[HSE] Ba2AuS2Br [R-3m]: calculated min. direct gap = 3.884 eV, hole conductivity effective mass (directional harmonic mean) = 3.098 mₑ